We ran r2SCAN on Np2C3 (neptunium carbide) (No. 220) and found that its fraction of incident solar radiation absorbed by a flat surface is 48 %, its visible light transmission (VLT) at 200 nm film thickness is 0.00 %, its −ε_1/ε_2 at 555 nm is 0.01 and its reflectivity R(λ = 555 nm) is 48 %.